First-principles data

When AuCuSn2 intermetallic [Pnnm, No. 58] is calculated with GGA-PBE, the unit cell volume (8 atoms) is 173.3 Å³. We ran optB88-vdW on calcium digermanide [I4/mmm, No. 139] and found that its volume of the conventional unit cell (Z = 2) is 153.2 Å³. We ran GGA-PBEsol on NiB [Pnma] and found that its volume of the unit cell (8 atoms) is 62.97 Å³. When hcp lithium [P6_3/mmc, No. 194] is calculated with PBE+D3, the cell volume V is 37.78 Å³ and the number of atoms in the cell is 2. We ran LDA on antimony telluride [Pnma, No. 62] and found that its volume of the unit cell (Z = 4) is 640.2 Å³. When Pd3Br2Cl4 [C2/m, No. 12] is calculated with r²SCAN, the volume of the conventional unit cell is 479.3 Å³ and the number of formula units Z is 2. We ran HSEsol on Rb16K7MgRh8Cl48 [Cm] and found that its volume of the conventional unit cell is 5014 Å³ and its number of formula units Z is 2. When HgGaSe2 [I-42m] is calculated with MACE-MPA-0 (machine-learned potential), the unit cell volume is 430.7 Å³ and the number of formula units Z is 4. We ran GGA-PBEsol on MoIr2Co intermetallic [Ama2, No. 40] and found that its unit cell volume is 213.3 Å³, its number of formula units Z is 4 and its volume per atom is 13.33 Å³. We ran LDA on ZnSe [R3m] and found that its conventional cell volume (hexagonal axes, 30 atoms) is 654.7 Å³. We ran r2SCAN+rVV10 on CaAg2GeSe4 [I222, No. 23] and found that its unit-cell volume is 389.8 Å³, its number of atoms in the cell is 16 and its volume per atom is 24.36 Å³. When Ba2MgH2O2 [I4/mmm, No. 139] is calculated with HSE, the unit cell volume is 234.2 Å³ and the number of formula units Z is 2.